Formula  Space group  System  Theory  Remark  Result
sulvanite Cu3VS4  -  excess electron self-trapped as a small polaron  r2SCAN meta-GGA  no self-trapped carrier was found  self-trapping energy 0.00 eV
Y3Cu3Sb4  I-43d, no. 220  self-localized hole  r2SCAN meta-GGA  no self-trapped carrier was found  self-trapping energy 0.00 eV
Bi2SiO5  Cmc21  self-trapped hole  r2SCAN meta-GGA  -  self-trapping energy 0.32 eV; level position above the VBM 1.16 eV; lattice deformation energy 0.84 eV
K2GeAs2  Ibam, no. 72  self-localized hole  r2SCAN+rVV10  no self-trapped carrier was found  self-trapping energy 0.00 eV
β-Mg2P2O7  C2/m, no. 12  self-localized hole  r2SCAN meta-GGA  -  self-trapping energy 0.99 eV; level position above the VBM 2.55 eV; lattice deformation energy 1.56 eV
C14H13N5O5  P-1, no. 2  self-localized hole  r2SCAN+rVV10  -  self-trapping energy 0.55 eV; level position above the VBM 0.98 eV; lattice deformation energy 0.43 eV
SrMgSi  Pnma  self-trapped hole  r2SCAN meta-GGA  no self-trapped carrier was found  self-trapping energy 0.00 eV
ordered Mg0.5Hg0.5Te  I-42d, no. 122  excess electron self-trapped as a small polaron  r2SCAN+rVV10  no self-trapped carrier was found  self-trapping energy 0.00 eV
CaB12H12  C2/c, no. 15  excess electron self-trapped as a small polaron  r2SCAN meta-GGA  no self-trapped carrier was found  self-trapping energy 0.00 eV
Sr3GaN3  P63/m, no. 176  excess electron self-trapped as a small polaron  r2SCAN meta-GGA  no self-trapped carrier was found  self-trapping energy 0.00 eV
Na3As-type Rb3Sb  -  excess electron self-trapped as a small polaron  r2SCAN+rVV10  no self-trapped carrier was found  self-trapping energy 0.00 eV